{"compound": "rhombohedral PbMgTi2O6", "space_group": "No. 148", "method": "r2SCAN", "volume per atom [A^3/atom]": 13.5}
{"compound": "rhombohedral Na4BaP2", "space_group": "No. 166", "method": "r2SCAN", "ion-clamped dielectric constant (r²SCAN)": 6.87}
{"compound": "cubic ZrOsIrGa", "space_group": "No. 216", "method": "r2SCAN", "density [g/cm^3]": 14.38, "crystal binding energy relative to isolated atoms [eV atom⁻¹]": 6.55}
{"compound": "rhombohedral lithium hexachloroniobate", "space_group": "No. 146", "method": "r2SCAN+rVV10", "density [g/cm^3]": 2.73, "energy above the lowest-energy combination of other phases [meV/atom]": 2, "crystal binding energy relative to isolated atoms [eV atom⁻¹]": 3.75}
{"compound": "tetragonal In3PAs2", "space_group": "No. 119", "system": "(100) surface, film thickness 6.4 Å", "method": "r2SCAN", "avg. NN distance rNN [angstrom]": 2.592, "geometric slab thickness excluding atomic radii [angstrom]": 4.819, "shortest interatomic distance [angstrom]": 2.538}
{"compound": "CuZn2GaSe4", "space_group": "Pmn21", "method": "r2SCAN", "density [g/cm^3]": 5.40, "energy above the lowest-energy combination of other phases [meV/atom]": 10, "crystal binding energy relative to isolated atoms [eV atom⁻¹]": 3.18}
{"compound": "zinc-blende SiGe", "space_group": "F-43m", "system": "-2.4% biaxial strain in the (001) plane, other dimensions held", "method": "PBEsol", "calculated minimum direct energy gap [eV]": 2.014}
{"compound": "monoclinic potassium chromium trifluoride", "method": "r2SCAN+U", "density [g/cm^3]": 3.38, "energy above the lowest-energy combination of other phases [meV/atom]": 39}
{"compound": "NaOH·2H2O", "space_group": "Cm", "method": "r2SCAN+rVV10", "remark": "without LO-TO splitting", "highest-frequency Γ mode without LO–TO splitting [1/cm]": 3762}
{"compound": "cubic TaWMoRh", "space_group": "No. 216", "method": "PBEsol", "density [g/cm^3]": 15.07, "avg. NN distance rNN [angstrom]": 2.722, "a-axis length [angstrom]": 6.286, "⟨dNN⟩ (Rh site, 8-fold coordination) [angstrom]": 2.722}
{"compound": "Cs3RbH4", "space_group": "Pm-3m", "method": "PET-OMAD-S (machine-learned potential)", "compression modulus [GPa]": 8}
{"compound": "trigonal SbAuPdSn", "space_group": "No. 156", "method": "PBEsol", "compression modulus [GPa]": 105}